Within r2SCAN, Pu2Ir5B4 (Fmmm) is found to have a formation energy from the elements of -0.7 eV/atom.

Within r2SCAN+U, monoclinic FeTiF6 (C2) is found to have a formation energy from the elements of -3.2 eV/atom.

Within MACE-MPA-0 (machine-learned potential), orthorhombic ZnY2O4 (Cmcm) is found to have a formation energy from the elements of -2.8 eV/atom.

orthorhombic VFeSi (Pnma) was studied in r2SCAN, where its formation energy from the elements equals -0.4 eV/atom.